First-principles data

V3Se4 (space group C2/m), dilute P impurity
functional: r2SCAN
remark: it replaces Se
heat of solution at saturation: 0.73 eV
change of volume: -6.1 Å³ per solute atom

omega-WB2, dilute vanadium substituting for W
functional: r2SCAN
heat of solution at saturation: -0.01 eV
change of volume: -2.4 Å³ per solute atom

ZrCuGe2 (space group P4/nmm), dilute Te impurity
functional: r2SCAN
remark: it replaces Ge
heat of solution at saturation: 0.70 eV
change of volume: 8.5 Å³ per solute atom

Co2Ta9S6 (space group P-62m), dilute Ga solute
functional: r2SCAN
remark: it replaces Co
heat of solution at saturation: 0.28 eV
change of volume: 2.4 Å³ per solute atom